ScAgAuIn in F$\bar{4}$3m, #216
functional: DFT (r2SCAN)
Drude plasma energy ħΩ_p: 4.99 eV
root-mean-square Fermi velocity: 6.89 ×10⁵ m/s
ρ·λ: 14.3 ×10⁻¹⁶ Ω m²